Formula & Symmetry & Case & Method & Remark & Result & experimental value \\
\hline
La2Ni4Cu5 & Fmmm & - & r2SCAN & - & unscreened plasma energy of the conduction electrons 3.25 eV; lowest principal unscreened plasma frequency 2.87 eV; lowest bulk plasmon energy 10.34 eV; plasmonic FOM (−Re ε/Im ε) at 633 nm 0.38; total solar absorptance of an opaque surface 37 %; daylight transmission at 10 nm thickness 26 % & - \\
C16H16I2O14Zn2 & C2, monoclinic & (10-1) face, terminated by O (out of HO) over O (out of HO), 2 H, C (out of COI), OI (out of COI), H (out of HO), H (out of HO) and CH & r2SCAN+rVV10 & - & calculated surface bandgap Eg 2.95 eV & - \\
Pd4Sb4TiZr2 & I-42m, tetragonal & - & HSE06 + spin-orbit coupling & - & S_undoped(600 K) with DOS scattering -146 μV/K; S_undoped(900 K) with DOS scattering -29 μV/K & - \\
ZrSiSe(001) on top of Y2Ti2O7(100) & - & - & r2SCAN+rVV10 & this method failed a lab check: work of separation & work of separation 0.72 J m-2 & - \\
Ca2AgZn3Al4 & P-4m2 & - & r2SCAN & - & elastic modulus c11 109 GPa; elastic modulus c12 31.3 GPa; elastic modulus c13 52.8 GPa; elastic modulus c33 108 GPa; elastic modulus c44 37.1 GPa; elastic modulus c66 36.1 GPa & - \\
KTlIn2Te4 & I422 & - & r2SCAN+rVV10 & - & indium electric field gradient (Vzz) -2.00 ×10²¹ V/m²; EFG asymmetry parameter η at the In site 0.14; In quadrupolar coupling constant CQ (absolute value) 37.4 MHz; frequency of the uppermost In NQR line 6.21 MHz; tellurium electric field gradient (Vzz) -32.6 ×10²¹ V/m²; EFG asymmetry parameter η at the Te site 0.42 & - \\
Sr3Mg2Ag4 & C2/m & - & r2SCAN & - & resistivity–mean free path product along the worst axis 22.7 ×10⁻¹⁶ Ω m² & - \\
La8As5P & I-4 & - & MS0 & - & average DOS within approximately ±0.4 eV of the Fermi level 0.824 states/eV per atom & - \\
O4WY & Cmmm, orthorhombic & (010) face, 10.3 Å film & PBEsol & - & work function φ 3.75 eV & - \\
Ga2Te3 & Cc, monoclinic & - & r2SCAN+rVV10 & - & formation energy -0.38 eV/atom & Ga2Te3 (F-43m): formation enthalpy -193 kJ/mol (298 K, calorimetry) \\
K3O8RbRu2 & P-3m1, trigonal & 99Ru Mössbauer spectroscopy & r2SCAN & - & Ru Mössbauer isomer shift with respect to ruthenium metal 0.47 mm/s; Ru quadrupole interaction eQV_zz 0.06 mm/s; ruthenium electric field gradient (Vzz) 0.72 ×10²¹ V/m²; EFG asymmetry parameter η at the Ru site 0.06 & - \\
Fe5O24P6W & P1, triclinic & - & r2SCAN+U shifted to the HSE06 gap & - & RI (long-wavelength limit) 1.86; optical permittivity ε_opt 3.46; RI at 589 nm 1.98; optical anisotropy Δn in the long-wavelength limit 0.044; 589 nm birefringence 0.134; lowest photon energy with direct absorption coefficient α_dir ≥ 1 μm⁻¹ 1.95 eV & - \\